Q: What does r2SCAN+U give for Cr3CuO8 [C2/m, no. 12]?
A: The electron effective mass is 3.50 m0.

Q: What does r2SCAN+D3(BJ) give for Ga2CaP2O7 [R32, no. 155]?
A: The mean clamped-ion dielectric constant is 3.010, the n_∞ (orientational average) is 1.735 and the refractive index difference n_e − n_o is -0.072.